Simulation summary

r²SCAN run on CaAg2 [Imma, no. 74], (001) in-plane biaxial strain of +1% finished: energy relative to the unstrained cell = 0.847 meV/atom, mean in-plane stress, positive in tension = 0.597 GPa